DFT results

Zn2Si2AsP3 [C2, no. 5] by G0W0 from r2SCAN (with r2SCAN's spin-orbit coupling added) => calculated smallest direct gap from G0W0 with spin-orbit coupling 2.03 eV, calculated G₀W₀+SOC gap difference E_g(direct) − E_g(fundamental) 0.00 eV
zinc-blende AlP [F-43m] by G0W0 from r2SCAN => calculated smallest direct gap from G0W0 with spin-orbit coupling 4.48 eV, calculated G₀W₀+SOC gap difference E_g(direct) − E_g(fundamental) 1.84 eV